DFT results

According to r2SCAN+U, AgVF₅ (C2/c) has a largest spin moment within a sphere of 0.77 μB, a mean spin splitting in the top 1 eV of filled states of 0.010 eV, a mean spin splitting in the bottom 1 eV of empty states of 0.006 eV and a best other order less best altermagnet of -0.2 meV per magnetic atom. According to r2SCAN with HSE06 band edges, Alᵢ in Ca₃Al₂O₆ (I4/mmm) (remark: further charges may be stable) has a transition level above valence band (+3/+2) of 3.21 eV, a transition level below conduction band (+3/+2) of 0.99 eV, a transition level above valence band (+2/+1) of 3.60 eV and a transition level below conduction band (+2/+1) of 0.61 eV. According to TM, CdAlF₅ (Immm) (remark: doubtful: it includes the strain energy of another functional's geometry) has a formation energy of -3.03 eV/atom. According to DFT-r2SCAN, Ba₃CaSn₂O₆ (P3̄m1) has an elastic constant (C11) of 124 GPa, an elastic constant (C12) of 42.1 GPa, an elastic constant (C13) of 32.8 GPa, an elastic constant (C33) of 140 GPa, an elastic constant (C44) of 27.2 GPa and an elastic constant (C14) of -6.0 GPa. At the DFT-PBEsol level, ScAuO₂ (R3̄m) shows a lowest optical phonon at the zone centre (negative if imaginary) of 111.7 cm⁻¹, a mean electronic relative permittivity of 7.635 and a long-wavelength refractive index (mean over directions) of 2.763. At the r2SCAN+U level, MnCrTiO₆ (P4₂nm) shows a Curie temperature of 106 K, a mean field temperature of 171 K, a Curie Weiss temperature of 146 K, a magnon bandwidth of 71 meV, a spin wave stiffness of 57 meV Å² and an exchange stiffness of 1.3 pJ/m. At the HSE06+BSE level, SiGeO₄ (Cc) (-0.8% biaxial strain in the (001) plane) shows a binding energy of the lowest direct exciton of 1.351 eV and a refractive index at 589 nm with excitons of 1.624. According to PBEsol+DMFT at 600 K with a fixed double counting, Hf₂MnIn (P4/mmm) (double counting: fixed, bands: pbesol, kelvin: 600) has a magnetic ions' share of the states at the poorer edge of the gap by DMFT, taken as 0 if there is no gap or a wide band sets it of 0.00 %. At the DFT-r2SCAN level, MnNi3Rh4 (Pmma) shows a magnetic moment of 0.64 μB/atom. At the r2SCAN with HSE06 band edges level, Cl_O in Bi₆ZnO₇(PO₄)₂ (C2) (site 4c at 0.07 0.91 0.71) (remark: further charges may be stable) shows a zero phonon line (hole capture at charge 0) of 3.13 eV, a relaxation energy (hole capture at charge 0) of 1.38 eV, a mean phonon energy (hole capture at charge 0) of 36 meV, a classical barrier to nonradiative capture (hole capture at charge 0) of 0.55 eV, an emission peak if radiative (hole capture at charge 0) of 1.75 eV and an emission width at 300 K (hole capture at charge 0) of 0.68 eV. At the r2SCAN+rVV10 level, C16H12AgClN2O4S (P-1) shows an electrons per atom (filled shells, Cl 3p) of 1.4 and a band centre from the valence band top (filled shells, Cl 3p) of -7.87 eV. According to r2SCAN+rVV10, CuNpI₆ (C2/m) has a nearest neighbours (Cu–I) of 2.68 Å and a nearest neighbours (Np–I) of 2.92 Å. At the DFT-r2SCAN level, ZrIr₄Zn₂Ga (P4/mmm) shows a nearest neighbours (Ir–Ga) of 2.61 Å, a nearest neighbours (Ir–Zn) of 2.61 Å and a nearest neighbours (Zr–Ir) of 2.73 Å. According to DFT-r2SCAN, BaGeWO₆ (P3̄1c) has an electron effective mass of 0.96 m_e. At the DFT-r2SCAN level, KNiScS₃ (P2₁/m) shows an energy above hull of 51 meV/atom, a cohesive energy of 4.53 eV/atom and a density of 2.89 g/cm³. At the MACE-MPA-0 (machine-learned potential) level, the (100) face of YNbSi (P4/nmm) (5.9 Å film) shows a surface energy of 1.58 J/m2. At the DFT-r2SCAN level, MgRh₆Cu (C2/m) shows an elastic constant (C46) of -1.5 GPa. According to DFT-HSE06, the V_P–S_P center in zinc-blende GaP (F4̄3m) (remark: S_P–v_P can rearrange into a lower defect) has a net spin moment (charge +2) of 0 μB. At the r2SCAN+rVV10 level, Ti (101̄1) on top of GeS (100) shows a shortest distance across of 2.27 Å and an interface dipole of -0.68 eV. At the r2SCAN+rVV10 level, EuAgSb (P6₃/mmc) shows a field gradient Vzz (Eu) of 0.76 ×10²¹ V/m², a field gradient's asymmetry (Eu) of 0.00, a quadrupole coupling size (Eu) of 16.7 MHz, a highest NQR line (Eu) of 5.00 MHz, a field gradient Vzz (Ag) of 13.8 ×10²¹ V/m² and a field gradient's asymmetry (Ag) of 0.00. At the DFT-PBEsol level, Na₃LiH₄Te₄ (P1) shows a lowest optical phonon at the zone centre (negative if imaginary) of 22.84 cm⁻¹, a mean electronic relative permittivity of 3.615 and a long-wavelength refractive index (mean over directions) of 1.901. At the DFT-r2SCAN level, BaPt₂Al₉ (I4₁/amd) shows a resistivity times mean free path along worst axis of 37.8 ×10⁻¹⁶ Ω m². According to DFT-r2SCAN, MnV₄Se₈ (F4̄3m) (at 300 K) has a lattice thermal conductivity of 7.0 W/(m K), an isotopically pure lattice thermal conductivity of 7.1 W/(m K), a lattice thermal conductivity in 100 nm grains of 3.2 W/(m K), a lattice thermal diffusivity of 3.8 mm²/s, an isochoric heat capacity of 1.83 MJ/(m³ K) and a heat capacity weighted anharmonic linewidth percent of frequency of 1.1. According to DFT-HSE06, the Oᵢ–Si_C center in 4H-SiC (P6₃mc) (remark: the host may rearrange around Si_C–O_i(+4); Si_C–O_i(+4) may not be converged) has a transition level above valence band (+4/+2) of 0.25 eV and a transition level below conduction band (+4/+2) of 2.89 eV.